DFT results

[DFT (PBEsol)] CdCN2 (R-3m): unit cell volume (hexagonal axes, 12 atoms) = 157.3 Å³, volume per atom = 13.11 Å³
[DFT (PBEsol)] ScZr7 (Immm): unit cell volume = 360.2 Å³, number of formula units Z = 2
[r2SCAN meta-GGA] FeRhPt4 (P-1): unit cell volume = 177.1 Å³, number of atoms in the cell = 12
[r2SCAN meta-GGA] SrAu5 (P6/mmm): unit cell volume (Z = 1) = 127.9 Å³
[r2SCAN meta-GGA] Ta2NiAl3 (P63/mmc): unit cell volume (Z = 2) = 175.0 Å³
[revPBE] ordered In0.25Ga0.75P (Cm): unit cell volume = 368.2 Å³, number of atoms in the cell = 16, volume per atom = 23.02 Å³
[SCAN+rVV10] SrPdO3 (P6322): unit cell volume (Z = 2) = 150.7 Å³
[HSE06 hybrid DFT] Pt2SnPb (P-6m2): unit cell volume = 84.13 Å³, number of formula units Z = 1, volume per atom = 21.03 Å³
[DFT (PBEsol)] Cs2Tl3I2Br3 (C2/m): unit cell volume (Z = 2) = 850.4 Å³
[DFT-LDA] ordered Zr0.5Ti0.5Ni3 (Cmmm): unit cell volume = 186.0 Å³, number of atoms in the cell = 16
[DFT (PBEsol)] Ta3W (Immm): unit cell volume = 136.8 Å³, number of atoms in the cell = 8
[r2SCAN meta-GGA] LiTiVO4 (Imma): unit cell volume = 287.6 Å³, number of atoms in the cell = 28
[SevenNet-l3i5 (machine-learned potential)] Sn2PbSi5 (Pm): unit cell volume (Z = 1) = 217.2 Å³
[r2SCAN meta-GGA] Sc3AlO6 (R-3): unit cell volume (hexagonal axes) = 658.8 Å³, number of atoms in the cell = 60
[PBE+D3] RbNaHI (P4mm): unit cell volume (4 atoms) = 135.2 Å³
[r2SCAN meta-GGA] BaCu2Si (R-3m): unit cell volume (hexagonal axes, Z = 3) = 254.6 Å³
[r2SCAN meta-GGA] CaMnOSe (Cmc21): unit cell volume = 312.3 Å³, number of atoms in the cell = 16, volume per atom = 19.52 Å³
[HSE06 hybrid DFT] Ta2Nb3W (R-3m): unit cell volume (hexagonal axes, 18 atoms) = 325.7 Å³
[r2SCAN meta-GGA] SnPbGe6Te8 (Cm): unit cell volume (Z = 2) = 946.7 Å³, volume per atom = 29.58 Å³
[PBE+U] CoBi2VO6 (C2/c): unit cell volume = 505.6 Å³, number of formula units Z = 4, volume per atom = 12.64 Å³
[r2SCAN meta-GGA] GaNbO3 (Cm): unit cell volume = 529.2 Å³, number of atoms in the cell = 40, volume per atom = 13.23 Å³
[rVV10] 1T-NbS2: unit cell volume (3 atoms) = 59.65 Å³
[rigid-ion Morse (force field)] Mg2SiO4 (Fd-3m): unit cell volume (Z = 8) = 542.0 Å³, volume per atom = 9.679 Å³
[MACE-MPA-0 (machine-learned potential)] CdGeN2 (P3m1): unit cell volume (Z = 1) = 56.01 Å³, volume per atom = 14.00 Å³
[HISS] BaCuGe3 (I4mm): unit cell volume = 210.5 Å³, number of atoms in the cell = 10, volume per atom = 21.05 Å³
[DFT-LDA] KTiO(AsO4) (Pna21): unit cell volume (Z = 8) = 896.0 Å³
[PET-OMat-S (machine-learned potential)] Sn3SiGe3C (R3m): unit cell volume (hexagonal axes) = 573.7 Å³, number of atoms in the cell = 24, volume per atom = 23.90 Å³
[r2SCAN meta-GGA] YBi15Ti12O48 (P1): unit cell volume = 975.8 Å³, number of formula units Z = 1
[SOGGA] V2Al (I4/mmm): unit cell volume = 82.59 Å³, number of formula units Z = 2, volume per atom = 13.76 Å³
[r2SCAN meta-GGA] Ba5Sc2Nb14O23F2 (I4/mmm): unit cell volume (Z = 2) = 1277 Å³
[r2SCAN meta-GGA] SrCa2LaNi8 (R3m): unit cell volume (hexagonal axes) = 565.6 Å³, number of atoms in the cell = 36, volume per atom = 15.71 Å³
[r2SCAN meta-GGA] CaFe3Ti4O12 (Im-3): unit cell volume = 414.0 Å³, number of atoms in the cell = 40, volume per atom = 10.35 Å³